{"formula": "Co3NiS6", "sg": "R-3, No. 148", "xc": "PBEsol+DMFT", "electronic specific heat coefficient Cel/T [mJ/(mol K²)]": 17.54}
{"formula": "Sc5HfP6", "sg": "C2/m, No. 12", "xc": "r2SCAN meta-GGA", "formation energy relative to the convex hull [meV per atom]": 0.0, "cohesive energy (E_coh) [eV/atom]": 5.58, "electronic DOS g(EF) [per eV per atom]": 0.17, "bare Sommerfeld coefficient [mJ/(mol K²)]": 4.7, "crystallographic density Dx [g/cm3]": 4.39, "DFT+SOC formation energy [eV/atom]": -1.675}
{"formula": "Sr3InRhO6", "sg": "R-3c", "xc": "r2SCAN meta-GGA", "heat capacity at constant volume (50 K) [J/(mol K)]": 40, "heat capacity at constant volume (100 K) [J/(mol K)]": 107, "heat capacity at constant volume (200 K) [J/(mol K)]": 190, "heat capacity at constant volume (298 K) [J/(mol K)]": 228, "heat capacity at constant volume (600 K) [J/(mol K)]": 261, "heat capacity at constant volume (1000 K) [J/(mol K)]": 270}
{"formula": "TiNbVN3", "sg": "Cm, No. 8", "xc": "PBEsol+DMFT", "electronic specific heat coefficient Cel/T [mJ/(mol K²)]": 12.360}